DFT-r2SCAN predicts that GaMg2SbN4 (space group Pmn21) (temperature: 300) has a lattice thermal conductivity along c at 300 K by the Boltzmann equation in r2SCAN of 62.62 W/(m K).
r²SCAN+rVV10 predicts that a cubic FeCo(110)/spinel Mg2GeO4(110) junction (remark: this method failed a lab check: work of separation) has a work of separation of 1.94 J/m².
r²SCAN+rVV10 gives AgSrSbSe3 (space group P21/m) a field gradient Vzz (Sb) of -6.80 ×10²¹ V/m², a field gradient's asymmetry (Sb) of 0.04, a quadrupole coupling size (Sb) of 89.3 MHz and a highest NQR line (Sb) of 26.8 MHz.
BLYP gives C14 Os2Sc a lattice constant a of 5.279 Å and a lattice constant c of 8.645 Å. As measured, Os2Sc (P63/mmc) has a = 5.179, c = 8.484 Å (C14).
r²SCAN+U predicts that RhNiO2 (space group Pmmm) has a resistivity times mean free path along worst axis of 29.6 ×10⁻¹⁶ Ω m².
r²SCAN with HSE06 band edges gives the B vacancy (VB) in MoPr2B2O9 (space group P-1) (Wyck. 2i, x/a = 0.24, y/b = 0.75, z/c = 0.84) (remark: further charges may be stable; 4f levels left out) a transition level above valence band (+2/+1) of 0.83 eV, a transition level below conduction band (+2/+1) of 3.91 eV, a transition level above valence band (+1/-1) of 1.79 eV, a transition level below conduction band (+1/-1) of 2.94 eV, a transition level above valence band (-1/-3) of 3.13 eV and a transition level below conduction band (-1/-3) of 1.61 eV.
DFT-r2SCAN predicts that Ni4CaAs2 (space group R-3m) has a states at the Fermi level per eV per atom of its element (Ca 3d) of 0.23, a states at the Fermi level per eV per atom of its element (Ni 3d) of 0.80, a states at the Fermi level per eV per atom of its element (As 4s) of 0.022 and a states at the Fermi level per eV per atom of its element (As 4p) of 0.37.
DFT-r2SCAN gives Cu2CaSi2 (space group P4/nmm) an interband ε2 (3 eV) of 9.8 and an interband ε2 (5 eV) of 8.2.
DFT-r2SCAN predicts that M′-type samarium orthotantalate has an electron Frohlich coupling of 2.94, an electron polaron binding of 216 meV, an electron polaron mass of 3.0 m_e, a hole Frohlich coupling of 3.40, a hole polaron binding of 251 meV and a hole polaron mass of 4.5 m_e.
DFT-HSE06 predicts that CuPbO2 (space group Cmmm) (remark: without LO-TO splitting) has a highest zone-center phonon of 503 cm⁻¹.
r²SCAN with HSE06 band edges predicts that a F interstitial (F_{i}) in orthorhombic barium difluoride (space group Pnma) (growth conditions most conducive to defect formation) has a formation energy with Fermi level at valence band top (charge +1) of 0.58 eV, a formation energy with Fermi level at valence band top (charge 0) of 1.57 eV and a formation energy with Fermi level at valence band top (charge -1) of 3.82 eV.
DFT-r2SCAN predicts that Cu4Si2S4TeSe (space group Cm) (remark: doubtful) has a hole mass (harmonic mean over directions) of 0.416 m_e.